[r²SCAN, harmonic, at constant volume] marcasite lithium superoxide (LiO2): molar heat capacity at constant volume at 298 K (harmonic, r²SCAN) = 56.7 J/(mol K)